Computed values

## CrSiTeO7 (P1)
r2SCAN+rVV10 results
unit cell volume: 735.0 Å³
number of atoms in the cell: 60

## cubic MgMn₃C₄ (P4̄3m)
r²SCAN results
unit cell volume (8 atoms): 92.24 Å³

## tetragonal ordered BeGe₀.₅Si₀.₅P₂ (I4̄)
HSE06 results
unit cell volume (16 atoms): 271.5 Å³

## rhombohedral Hf₂Te₃ (R3̄)
r2SCAN+rVV10 results
unit cell volume (hexagonal axes): 827.1 Å³
number of atoms in the cell: 30

## rhombohedral Ag₃SiO₄ (R3c)
r²SCAN results
unit cell volume (hexagonal axes): 628.3 Å³
number of formula units Z: 6
volume per atom: 13.09 Å³

## monoclinic Pt₃Co₄Ni (Pm)
PBEsol results
unit cell volume: 98.81 Å³
number of formula units Z: 1
volume per atom: 12.35 Å³

## monoclinic InAl₃Ga₂N₆ (Cm)
PBE+D3(BJ) results
unit cell volume: 280.2 Å³
number of atoms in the cell: 24

## CsPbVSe4 (P21/c)
r2SCAN+rVV10 results
unit cell volume (28 atoms): 904.4 Å³

## cubic HfZr₃Ir₄As₄ (P4̄3m)
r2SCAN0 results
unit cell volume: 224.6 Å³
number of formula units Z: 1
volume per atom: 18.71 Å³

## tetragonal Sc₂AgGa₂ (P4/mbm)
r²SCAN results
unit cell volume: 188.5 Å³
number of atoms in the cell: 10
volume per atom: 18.85 Å³

## orthorhombic FeTe₂
PBE results
unit cell volume (Z = 2): 127.9 Å³
volume per atom: 21.32 Å³

## ramsdellite MnO₂
PBEsol results
remark: not the ground state
unit cell volume: 118.1 Å³
number of formula units Z: 4
volume per atom: 9.840 Å³

## cubic Ba₂ZrTiO₆ (Fm3̄m)
HSE06 results
unit cell volume: 543.6 Å³
number of formula units Z: 4

## monoclinic CrAuTe₄ (P2/m)
r²SCAN results
remark: not the ground state
unit cell volume (6 atoms): 172.1 Å³

## hexagonal TlAgTe (P6̄m2)
rSCAN results
unit cell volume (3 atoms): 92.65 Å³

## Zn3S2Se (P63mc)
r²SCAN results
unit cell volume: 247.4 Å³
number of formula units Z: 2

## FePdPt2 (P4/mmm)
HSE06 results
unit cell volume (Z = 1): 58.46 Å³
volume per atom: 14.62 Å³

## rhombohedral KLuSe₂ (R3̄m)
r²SCAN results
unit cell volume (hexagonal axes, Z = 3): 335.4 Å³

## cubic Ra₂YbSbO₆ (Fm3̄m)
r²SCAN results
unit cell volume: 608.0 Å³
number of formula units Z: 4
volume per atom: 15.20 Å³

## monoclinic In₂C₃ (C2/m)
HSE06 results
unit cell volume: 160.3 Å³
number of formula units Z: 2

## tetragonal Au₅Ag₄ (I4/mmm)
PBEsol results
unit cell volume: 302.1 Å³
number of atoms in the cell: 18
volume per atom: 16.78 Å³

## tetragonal Na₂SrSiO₄ (I4̄2m)
MACE-MPA-0 (machine-learned potential) results
unit cell volume: 219.2 Å³
number of atoms in the cell: 16

## trigonal Pb₂HgZn₃Te₆ (P3m1)
HSE06 results
unit cell volume: 422.4 Å³
number of formula units Z: 1
volume per atom: 35.20 Å³

## cubic TaMo₃C₄ (Pm3̄m)
r²SCAN results
unit cell volume: 84.76 Å³
number of atoms in the cell: 8
volume per atom: 10.59 Å³